HgCdSTe in P3m1 by PBE+D4 → unit-cell volume (4 atoms) 120.7 Å³
InCd2LiTe4 in I-42m by DFT (PBEsol) → unit-cell volume 533.3 Å³, number of formula units Z 2